Computed values

| formula | space group | case | method | remark | result |
|---|---|---|---|---|---|
| diamond-cubic Ge | Fd3̄m, no. 227 | Ta interstitial defect (Taᵢ) | r2SCAN with HSE06 band edges | - | zero-phonon transition energy for hole capture by the q = 0 defect 0.55 eV; relaxation energy E_rel (hole capture, initial charge 0) 0.21 eV; average phonon energy ⟨ħω⟩ for hole trapping at a defect of charge 0 20 meV; lower-bound estimate of the Huang–Rhys parameter S for hole trapping in charge state 0 10.6; classical hole capture barrier (q = 0) 0.14 eV; peak emission energy Eem for hole capture at charge 0 (if radiative) 0.35 eV |
| olivine-type Mg₂S₄Si | Pnma, no. 62 | F atom occupying a S lattice site (FS), on the 4c site with fractional coordinates (0.41, 0.25, 0.26) | r2SCAN with HSE06 band edges | - | zero-phonon transition energy for hole capture by the q = -1 defect 2.56 eV; relaxation energy E_rel (hole capture, initial charge -1) 0.88 eV; average phonon energy ⟨ħω⟩ for hole trapping at a defect of charge -1 42 meV; lower-bound estimate of the Huang–Rhys parameter S for hole trapping in charge state -1 21.1; classical hole capture barrier (q = -1) 0.79 eV; peak emission energy Eem for hole capture at charge -1 (if radiative) 1.68 eV |
| CuS₇SnTb₃ | P6₃, no. 173 | S vacancy (VS), on the 6c site with fractional coordinates (0.08, 0.56, 0.26) | r2SCAN with HSE06 band edges | further charges may be stable | ZPL energy for electron capture by the +2 charge state 1.52 eV; classical energy barrier to non-radiative electron capture by the defect in charge state +2 0.02 eV |
| Ruddlesden-Popper O₄SnSr₂ | I4/mmm, no. 139 | N atom occupying an O lattice site (NO), on the 4c site with fractional coordinates (0, 0.5, 0) | r2SCAN with HSE06 band edges | further charges may be stable | ZPL energy for electron capture by the 0 charge state 2.42 eV; Franck–Condon shift for electron capture at charge 0 1.24 eV; mean phonon energy of the q → q − 1 electron-capture transition with q = 0 49 meV; lower bound on the electron–phonon coupling strength (Huang–Rhys S) for electron capture at defect charge 0 25.5; classical energy barrier to non-radiative electron capture by the defect in charge state 0 0.28 eV; PL peak position for radiative electron capture by the 0 charge state 1.18 eV |
| B₂₁H₁₈K | C2, no. 5 | B vacancy (VB), on the 4c site with fractional coordinates (0.24, 0.19, 0.37) | r2SCAN with HSE06 band edges | - | zero-phonon transition energy for hole capture by the q = -1 defect 2.81 eV; relaxation energy E_rel (hole capture, initial charge -1) 0.74 eV; average phonon energy ⟨ħω⟩ for hole trapping at a defect of charge -1 82 meV; classical hole capture barrier (q = -1) 1.43 eV; peak emission energy Eem for hole capture at charge -1 (if radiative) 2.06 eV; emission linewidth at 300 K for hole capture by the -1 charge state 0.61 eV |